With HSE06, we obtain for orthorhombic InLaSrTe3 (Imm2) a calculated least direct gap of 1.32 eV and a density of 5.40 g/cm³.

With MACE-MPA-0 (machine-learned potential), we obtain for NaCl-type ScSb a shear modulus (Hill average) of 40.40 GPa, a Young's modulus (Hill average) of 100.7 GPa, an elastic constant C11 of 151.0 GPa, an elastic constant C12 of 23.43 GPa, an elastic constant C44 of 29.51 GPa and a Poisson's ratio (Hill average) of 0.246.

With LDA, we obtain for a 2D sheet of triclinic ReMnS4 (P-1) (layer number N = 1) a cleavage energy of 0.31 J/m2.

With r2SCAN+U, we obtain for RuVO5 (C2/c) a formation energy of -1.69 eV/atom.

Calculations on a 2D sheet of monoclinic YCI (C2/m) (layer number N = 1) with MACE-MPA-0 (machine-learned potential) (remark: doubtful: it includes the strain energy of another functional's geometry) yield a formation energy of -0.99 eV/atom.

With r2SCAN+rVV10, we obtain for orthorhombic SnNa3Sb2 (Cmmm) a formation energy of -0.35 eV/atom.

With band alignment in G0W0 (on r2SCAN's bands), we obtain for rhombohedral GaBe4AsTe4(10-14) (R3m) a surface ionisation energy by G0W0 of 6.36 eV and a surface electron affinity by G0W0 at the most stable face of 3.93 eV.

Calculations on tetragonal TiSiC2 (P-4m2) with MACE-MPA-0 (machine-learned potential) yield a lowest optical phonon at the zone centre (negative if imaginary) of 119.0 cm⁻¹.

With PBE, we obtain for orthorhombic Be2PN3 (Imm2) a magnetic moment of 0.00 μB/atom.

With PBEsol+DMFT at 600 K, paramagnetic, we obtain for inverse spinel Fe2CuO4 (Imma) (double counting: following, kelvin: 600) a paramagnet's gap by DMFT of 3.0 eV, a paramagnet's largest lasting local moment along one axis by DMFT of 4.7 μB and a largest instantaneous local moment along one axis by DMFT of 4.74 μB.

Calculations on hexagonal PtRhLi2 (P-6m2) with r2SCAN+rVV10 yield a largest atomic moment of 0.27 μB, a magnetisation of 0.05 T, a size of the spin polarisation at Fermi level of 32 % and a lead of parallel spins over the best other order of 1 meV per magnetic atom.

With PBE+D3, we obtain for the Sn_Al defect in hexagonal ZnAl (P-6m2) (on 1 of 18 sublattice sites) (remark: doubtful: it includes the strain energy of another functional's geometry) a substitution energy of 0.83 eV.